{"compound": "monoclinic PtPd3O2Cl4", "space_group": "C2/m, no. 12", "method": "HSE06", "volume of the unit cell [Å³]": 408.2, "number of formula units Z": 2}
{"compound": "monoclinic Sc2MnCoO6", "space_group": "P2_1/c, no. 14", "method": "r2SCAN+U", "volume of the unit cell [Å³]": 200.2, "number of formula units Z": 2}